{"compound": "As4Ni6Sc", "space_group": "P-6m2", "method": "r2SCAN", "elastic constant (C11) [GPa]": 233, "elastic constant (C12) [GPa]": 129, "elastic constant (C13) [GPa]": 117, "elastic constant (C33) [GPa]": 244, "elastic constant (C44) [GPa]": 48.8}
{"compound": "F8MnSb2", "space_group": "C2/m", "method": "r²SCAN+U+rVV10", "elastic constant (C44) [GPa]": 16.2, "elastic constant (C55) [GPa]": 30.6, "elastic constant (C66) [GPa]": 8.3, "elastic constant (C15) [GPa]": -0.5, "elastic constant (C25) [GPa]": 16.7, "elastic constant (C35) [GPa]": 8.8}
{"compound": "TeTi3", "space_group": "P2_1/m", "method": "r2SCAN", "elastic constant (C11) [GPa]": 135, "elastic constant (C12) [GPa]": 72.5, "elastic constant (C13) [GPa]": 77.8, "elastic constant (C22) [GPa]": 162, "elastic constant (C23) [GPa]": 71.9, "elastic constant (C33) [GPa]": 145}
{"compound": "Ag5FS2", "space_group": "Cm", "method": "r2SCAN", "elastic constant (C46) [GPa]": -2.7}
{"compound": "CuC2N8·H2O", "space_group": "C2/c", "method": "r2SCAN", "elastic constant (C46) [GPa]": -10.9}
{"compound": "RbZnBP2O8", "space_group": "P-1", "method": "r2SCAN", "elastic constant (C11) [GPa]": 72.8, "elastic constant (C12) [GPa]": 21.1, "elastic constant (C13) [GPa]": 15.5, "elastic constant (C22) [GPa]": 53.0, "elastic constant (C23) [GPa]": 22.2, "elastic constant (C33) [GPa]": 75.5}
{"compound": "FeLa2Si2", "space_group": "C2/m", "method": "r2SCAN", "elastic constant (C11) [GPa]": 92.2, "elastic constant (C12) [GPa]": 45.1, "elastic constant (C13) [GPa]": 35.1, "elastic constant (C22) [GPa]": 127, "elastic constant (C23) [GPa]": 30.2, "elastic constant (C33) [GPa]": 131}
{"compound": "C14H18F6N2O2", "space_group": "P-1", "method": "r²SCAN+rVV10", "elastic constant (C44) [GPa]": 8.7, "elastic constant (C55) [GPa]": 7.0, "elastic constant (C66) [GPa]": 8.3, "elastic constant (C14) [GPa]": -4.2, "elastic constant (C15) [GPa]": 0.0, "elastic constant (C16) [GPa]": -1.2}